PdAsTe in P213 was studied in DFT-r2SCAN, where its electrons per atom (filled shells, Pd 4d) equals 9.1, its band centre from the Fermi level (filled shells, Pd 4d) equals -3.83 eV, its electrons per atom (filled shells, As 4s) equals 1.8, its band centre from the Fermi level (filled shells, As 4s) equals -11.07 eV, its electrons per atom (filled shells, As 4p) equals 3.4 and its band centre from the Fermi level (filled shells, As 4p) equals -3.68 eV.
rhombohedral NiSe was studied in DFT-r2SCAN, where its electrons per atom (filled shells, Ni 3d) equals 8.7, its band centre from the Fermi level (filled shells, Ni 3d) equals -2.37 eV, its electrons per atom (filled shells, Se 4p) equals 4.5 and its band centre from the Fermi level (filled shells, Se 4p) equals -4.43 eV.
SrAgAs in P63/mmc was studied in DFT-r2SCAN, where its electrons per atom (filled shells, Ag 4d) equals 9.9, its band centre from the valence band top (filled shells, Ag 4d) equals -5.45 eV, its electrons per atom (filled shells, As 4s) equals 1.8, its band centre from the valence band top (filled shells, As 4s) equals -11.21 eV, its electrons per atom (filled shells, As 4p) equals 4.7 and its band centre from the valence band top (filled shells, As 4p) equals -2.76 eV.
Within DFT-r2SCAN, CuRh2Sr in R3m is found to have an electrons per atom (filled shells, Rh 4d) of 8.4, a band centre from the Fermi level (filled shells, Rh 4d) of -2.53 eV, an electrons per atom (filled shells, Cu 3d) of 9.8 and a band centre from the Fermi level (filled shells, Cu 3d) of -2.70 eV.
CoY2PbO6 in P21/c was studied in r²SCAN+U, where its electrons per atom (filled shells, Co 3d) equals 7.2, its band centre from the valence band top (filled shells, Co 3d) equals -2.58 eV, its electrons per atom (filled shells, O 2p) equals 5.0 and its band centre from the valence band top (filled shells, O 2p) equals -2.71 eV.
TcLa2O5 in I4/m was studied in DFT-r2SCAN, where its electrons per atom (filled shells, O 2p) equals 4.8 and its band centre from the valence band top (filled shells, O 2p) equals -2.78 eV.
Ga2ZnIr3 in P4/mmm was studied in DFT-r2SCAN, where its electrons per atom (filled shells, Ga 4p) equals 2.2 and its band centre from the Fermi level (filled shells, Ga 4p) equals -5.18 eV.
Within r²SCAN+rVV10, YAuSnTe3 in Cmcm is found to have an electrons per atom (filled shells, Te 5s) of 1.8, a band centre from the Fermi level (filled shells, Te 5s) of -11.51 eV, an electrons per atom (filled shells, Te 5p) of 4.5 and a band centre from the Fermi level (filled shells, Te 5p) of -2.94 eV.